We ran r2SCAN+U on orthorhombic CsCuBrF<sub>2</sub> (space group Cmcm, No. 63) and found that its mean Cs Bader volume is 34.2 Å³, its mean Cu Bader volume is 11.4 Å³, its mean Br Bader volume is 32.5 Å³ and its mean F Bader volume is 15.4 Å³.
We ran r2SCAN+rVV10 on monoclinic SrLa<sub>5</sub>P<sub>6</sub> (space group C2/m, No. 12) and found that its mean Sr Bader volume is 19.2 Å³, its mean La Bader volume is 22.5 Å³ and its mean P Bader volume is 33.9 Å³.
When Hg(ClO4)2·6H2O (space group P-3m1) is calculated with r2SCAN+rVV10, the mean Hg Bader volume is 18.7 Å³, the mean H Bader volume is 2.1 Å³, the mean Cl Bader volume is 5.4 Å³ and the mean O Bader volume is 16.0 Å³.
When monoclinic GaPSe<sub>4</sub> (space group P2<sub>1</sub>/c, No. 14) is calculated with r2SCAN+rVV10, the mean Ga Bader volume is 14.2 Å³, the mean P Bader volume is 15.1 Å³ and the mean Se Bader volume is 32.3 Å³.
When CaHfO3 (space group Cmcm) is calculated with r²SCAN, the mean Ca Bader volume is 12.2 Å³, the mean Hf Bader volume is 9.7 Å³ and the mean O Bader volume is 14.1 Å³.
We ran r²SCAN on trigonal Zr<sub>10</sub>Ga<sub>6</sub>C (space group P-31m, No. 162) and found that its mean Zr Bader volume is 16.5 Å³, its mean Ga Bader volume is 24.4 Å³ and its mean C Bader volume is 15.2 Å³.
When orthorhombic LaPt<sub>2</sub>Zn (space group Pmmn, No. 59) is calculated with r²SCAN, the mean La Bader volume is 21.3 Å³, the mean Pt Bader volume is 24.0 Å³ and the mean Zn Bader volume is 13.8 Å³.
We ran r²SCAN on orthorhombic CsPbBrF<sub>2</sub> (space group Cmcm, No. 63) and found that its mean Cs Bader volume is 35.6 Å³, its mean Pb Bader volume is 26.1 Å³, its mean Br Bader volume is 43.5 Å³ and its mean F Bader volume is 15.7 Å³.
When triclinic Hg<sub>2</sub>Te<sub>2</sub>Cl (space group P-1, No. 2) is calculated with r2SCAN+rVV10, the mean Hg Bader volume is 28.3 Å³, the mean Te Bader volume is 36.4 Å³ and the mean Cl Bader volume is 29.2 Å³.
When monoclinic BaPt<sub>2</sub>BiSb (space group P2<sub>1</sub>/m, No. 11) is calculated with r2SCAN+rVV10, the mean Ba Bader volume is 25.4 Å³, the mean Pt Bader volume is 25.5 Å³, the mean Bi Bader volume is 25.2 Å³ and the mean Sb Bader volume is 22.7 Å³.
When eta8-Cu<sub>5</sub>Sn<sub>4</sub> is calculated with r²SCAN, the mean Cu Bader volume is 13.8 Å³ and the mean Sn Bader volume is 22.0 Å³.
When trigonal Rb<sub>3</sub>Li<sub>2</sub>NpCl<sub>9</sub> (space group P-3m1, No. 164) is calculated with r2SCAN+U, the mean Rb Bader volume is 29.9 Å³, the mean Li Bader volume is 3.8 Å³, the mean Np Bader volume is 18.0 Å³ and the mean Cl Bader volume is 34.1 Å³.
We ran r²SCAN on orthorhombic FeTi<sub>6</sub>N<sub>4</sub> (space group Cmcm, No. 63) and found that its mean Fe Bader volume is 19.7 Å³, its mean Ti Bader volume is 9.0 Å³ and its mean N Bader volume is 11.4 Å³.
When tetragonal Ra<sub>3</sub>TiO<sub>5</sub> (space group I4/mcm, No. 140) is calculated with r²SCAN, the mean Ra Bader volume is 27.1 Å³, the mean Ti Bader volume is 8.1 Å³ and the mean O Bader volume is 16.5 Å³.
When hexagonal Y<sub>3</sub>Mg<sub>3</sub>PdCu<sub>2</sub> (space group P-62m, No. 189) is calculated with r²SCAN, the mean Y Bader volume is 18.2 Å³, the mean Mg Bader volume is 8.7 Å³, the mean Pd Bader volume is 42.9 Å³ and the mean Cu Bader volume is 35.1 Å³.
We ran r²SCAN on Ba2Pd5Sb (space group I4mm) and found that its mean Ba Bader volume is 26.9 Å³, its mean Pd Bader volume is 23.9 Å³ and its mean Sb Bader volume is 26.2 Å³.
We ran r2SCAN+U+rVV10 on In2VCl2F2 (space group C2/m) and found that its mean In Bader volume is 27.4 Å³, its mean V Bader volume is 10.7 Å³, its mean Cl Bader volume is 28.3 Å³ and its mean F Bader volume is 13.1 Å³.
When monoclinic KNa<sub>2</sub>PO<sub>3</sub>S (space group Cm, No. 8) is calculated with r²SCAN, the mean K Bader volume is 20.2 Å³, the mean Na Bader volume is 9.0 Å³, the mean P Bader volume is 4.3 Å³, the mean O Bader volume is 18.3 Å³ and the mean S Bader volume is 33.7 Å³.
When BaPb2Se3 (space group Immm) is calculated with r2SCAN+rVV10, the mean Ba Bader volume is 27.1 Å³, the mean Pb Bader volume is 26.8 Å³ and the mean Se Bader volume is 35.7 Å³.
We ran r²SCAN on Pd4CuIn (space group C2/m) and found that its mean Pd Bader volume is 16.1 Å³, its mean Cu Bader volume is 11.9 Å³ and its mean In Bader volume is 14.4 Å³.
We ran r2SCAN+rVV10 on triclinic C<sub>12</sub>H<sub>16</sub>Cd<sub>5</sub>Cl<sub>2</sub>N<sub>28</sub>O<sub>2</sub> (space group P-1, No. 2) and found that its mean Cd Bader volume is 15.3 Å³, its mean C Bader volume is 7.7 Å³, its mean O Bader volume is 12.8 Å³, its mean N Bader volume is 13.3 Å³, its mean H Bader volume is 6.5 Å³ and its mean Cl Bader volume is 33.2 Å³.
We ran r²SCAN on triclinic Hf<sub>2</sub>Zr<sub>13</sub> (space group P-1, No. 2) and found that its mean Hf Bader volume is 28.8 Å³ and its mean Zr Bader volume is 22.3 Å³.
When tetragonal Bi<sub>3</sub>O<sub>2</sub>S<sub>3</sub> (space group I4/mmm, No. 139) is calculated with r2SCAN+rVV10, the mean Bi Bader volume is 20.2 Å³, the mean O Bader volume is 12.1 Å³ and the mean S Bader volume is 26.5 Å³.
When rhombohedral Li<sub>4</sub>Pt<sub>3</sub>O<sub>8</sub> (space group R-3m, No. 166) is calculated with r²SCAN, the mean Li Bader volume is 3.2 Å³, the mean Pt Bader volume is 12.6 Å³ and the mean O Bader volume is 13.5 Å³.
We ran r²SCAN on Gd3CuO6 (space group P-1) and found that its mean Gd Bader volume is 14.3 Å³, its mean Cu Bader volume is 10.8 Å³ and its mean O Bader volume is 13.3 Å³.
We ran r²SCAN on rhombohedral ordered YAs<sub>0.5</sub>P<sub>0.5</sub> (space group R-3m, No. 166) and found that its mean Y Bader volume is 15.3 Å³, its mean As Bader volume is 33.1 Å³ and its mean P Bader volume is 31.5 Å³.
When orthorhombic Fe<sub>3</sub>Co (space group Cmmm, No. 65) is calculated with r²SCAN, the mean Fe Bader volume is 11.3 Å³ and the mean Co Bader volume is 11.9 Å³.
We ran r²SCAN on tetragonal VNi<sub>12</sub>Si<sub>3</sub> (space group P4/mmm, No. 123) and found that its mean V Bader volume is 8.9 Å³, its mean Ni Bader volume is 10.6 Å³ and its mean Si Bader volume is 10.9 Å³.
We ran r²SCAN on orthorhombic Ti<sub>2</sub>S (space group Pnma, No. 62) and found that its mean Ti Bader volume is 12.3 Å³ and its mean S Bader volume is 19.1 Å³.
When C13H14O5 (space group P21) is calculated with r2SCAN+rVV10, the mean C Bader volume is 8.6 Å³, the mean H Bader volume is 6.0 Å³ and the mean O Bader volume is 14.0 Å³.
We ran r2SCAN+U on rhombohedral Ba<sub>4</sub>NiO<sub>6</sub> (space group R-3c, No. 167) and found that its mean Ba Bader volume is 23.6 Å³, its mean Ni Bader volume is 7.4 Å³ and its mean O Bader volume is 14.0 Å³.
We ran r²SCAN on hexagonal CaY<sub>2</sub>Au<sub>6</sub> (space group P6/mmm, No. 191) and found that its mean Ca Bader volume is 13.4 Å³, its mean Y Bader volume is 15.5 Å³ and its mean Au Bader volume is 25.5 Å³.